Simulation summary

beryllium titanate (space group #70) by r2SCAN meta-GGA → magnetic moment 0.00 μB per formula unit
Zn6Pd2Cr (space group #12) by MS-PBEl (remark: another spin order may be lower) → net moment per formula unit 4.02 μB
NaCl-type thorium monophosphide by r2SCAN meta-GGA → total magnetic moment 0.00 μB/formula unit
Sn5AuCo4 (space group #123) by MS-PBEl (remark: another spin order may be lower) → magnetic moment 3.86 μB/formula unit
lead metavanadate (space group #12) by r²SCANh → magnetic moment 0.00 μB per formula unit
ScNaAs2O7 (space group #5) by r2SCAN meta-GGA → magnetic moment 0.00 μB/formula unit
NaSb3O4Br2 (space group #38) by r²SCAN+rVV10 → total magnetic moment 0.00 μB per formula unit
Na2B2TeO7 (space group #15) by r2SCAN meta-GGA → total spin moment 0.00 μB per formula unit